Calculated properties

## In4 S3 in Pnnm
r2SCAN + spin-orbit coupling results
remark: The undoped crystal's own electrons and holes change the coefficient by 10 μV/K or more up to 10¹⁸ per cm³ at 900 K, and the second set's often at heavier doping and lower temperature too. Those values hang on the gap, and on giving electrons and holes the same relaxation time. r2SCAN usually makes a gap too narrow. HSE06 gives these bands a gap of 1.03 eV
intrinsic carrier concentration n_i at T = 600 K: 1.1e+16 per cm³
intrinsic carrier concentration n_i at T = 900 K: 3e+17 per cm³